Q: What does r2SCAN meta-GGA give for Sr2Au3Al [Pmm2]?
A: The imaginary part of the interband dielectric function at 0.5 eV is 73, the imaginary part of the interband dielectric function at 0.75 eV is 44, the imaginary part of the interband dielectric function at 1 eV is 27, the imaginary part of the interband dielectric function at 1.25 eV is 21, the imaginary part of the interband dielectric function at 1.5 eV is 13 and the imaginary part of the interband dielectric function at 2 eV is 6.7.

Task: estimate the r2SCAN+rVV10 result for Ba2MnAs2 [#72].
Answer: energy above hull (E_hull) 0.0 meV/atom, atomisation energy per atom 4.00 eV per atom and ρ_calc 5.23 g/cc